Computed values

Crystal, Space group, System, Method, Remark, Result
DyP5, P21/m, "(10-1) facet, terminated by 2 P over DyP2, from the bulk band edges", HSE06, 4f levels left out, surface IP 6.06 eV
ZrFe6Sn6, P6/mmm, -, r2SCAN, -, d(log moment)/d(log volume) 0.70; modulus of hydrostatic compression 114 GPa
MgCd2Sn2Se5, R-3m, -, r2SCAN, -, "calculated direct gap Eg,dir 0.623 eV"
Bi2GeO5, Cmc21, antimony dopant on a germanium site, HSE06, -, transition level (+/−) above Ev 2.13 eV; transition level (+/−) below Ec 1.66 eV